- W<sub>2</sub>MoSe<sub>2</sub>S<sub>4</sub> in P-6m2, hexagonal, F atom occupying a Se lattice site: r2SCAN+rVV10 with HSE06 band edges (remark: further charges may be stable) emission FWHM at room temperature for hole capture in charge state 0 0.32 eV
- C<sub>2</sub>H<sub>10</sub>N<sub>2</sub>O<sub>6</sub>P<sub>2</sub>Zn<sub>2</sub> in P2<sub>1</sub>/c, monoclinic, H monovacancy, Wyckoff 4e, x = 0.14, y = 0.58, z = 0.93: r2SCAN+rVV10 with HSE06 band edges (remark: further charges may be stable) emission FWHM at room temperature for electron capture in charge state +1 1.14 eV
- θ-Al<sub>2</sub>O<sub>3</sub>, Ti atom occupying an Al lattice site, 4i site at (0.34, 0, 0.18): HSE06 emission FWHM at room temperature for electron capture in charge state +1 0.84 eV
- InP, Sn atom occupying a P lattice site: r2SCAN+rVV10 with HSE06 band edges emission FWHM at room temperature for electron capture in charge state 0 0.27 eV
- Ca5Si2O8(CO3) in P21/c, interstitial Ca: r2SCAN with HSE06 band edges (remark: further charges may be stable) emission FWHM at room temperature for hole capture in charge state +1 1.14 eV
- Ge4Se3S in P-1, Zr on Ge's site, site 2i at 0.24 0.62 0.62: HSE06 (remark: further charges may be stable) emission FWHM at room temperature for electron capture in charge state +2 0.25 eV
- stannite Cu<sub>2</sub>ZnGeSe<sub>4</sub> in I-42m, tetragonal, Ge antisite on the Zn site: r2SCAN with HSE06 band edges (remark: further charges may be stable) emission FWHM at room temperature for hole capture in charge state 0 0.24 eV
- Sr<sub>6</sub>SeS<sub>5</sub> in C2/m, monoclinic, Sr monovacancy, Wyckoff 8j, x = 0.25, y = 0.33, z = 0.75: r2SCAN+rVV10 with HSE06 band edges emission FWHM at room temperature for electron capture in charge state -1 0.39 eV